crystal; space group; system; functional; contribution of {001} to the surface area of the equilibrium crystal shape (ECS) [%]
Sc₃Rh₄Hg₂H; I4/mmm, No. 139; face: (0 0 1); r²SCAN; 59